HSEsol predicts that Mg8Sn8Sb15F (space group C2) has a conventional cell volume of 2068 Å³, a number of atoms in the cell of 64 and a volume per atom of 32.31 Å³.

r2SCAN predicts that orthorhombic Cu2Sr3O5 (space group Immm, orthorhombic) has a conventional cell volume (20 atoms) of 279.0 Å³.

HSE06 gives cubic InPtTi6 (space group Pm-3, cubic) a conventional cell volume of 133.7 Å³ and a number of atoms in the cell of 8.

r2SCAN gives tetragonal InPd2Hf (space group P4/mmm, tetragonal) a conventional cell volume of 72.43 Å³ and a number of atoms in the cell of 4.

r2SCAN+D3(BJ)-ATM gives orthorhombic VZrAs (space group Fmmm, orthorhombic) a conventional cell volume of 395.1 Å³ and a number of atoms in the cell of 24.

EAM (force field) predicts that FePd (space group Pmma) has a conventional cell volume (Z = 2) of 53.56 Å³.

LDA predicts that trigonal ZnCdTe2 (space group P3m1, trigonal) has a conventional cell volume of 360.7 Å³, a number of formula units Z of 3 and a volume per atom of 30.05 Å³.

r2SCAN+SOC gives tetragonal GaAu2Ti3 (space group P4/mmm, tetragonal) a conventional cell volume of 97.11 Å³, a number of atoms in the cell of 6 and a volume per atom of 16.19 Å³.

MS2 gives covellite CuS (space group P63/mmc) a conventional cell volume (Z = 6) of 201.4 Å³.

vdW-DF-C09 predicts that tetragonal Zn4Pt3Rh (space group P4/mmm, tetragonal) has a conventional cell volume of 110.1 Å³ and a number of atoms in the cell of 8.

vdW-DF3-opt1 predicts that matlockite PbFCl has a conventional cell volume (Z = 2) of 119.8 Å³.

r2SCAN+rVV10 predicts that tetragonal Pb2OF2 (space group P42/nmc, tetragonal) has a conventional cell volume of 372.6 Å³ and a number of formula units Z of 4.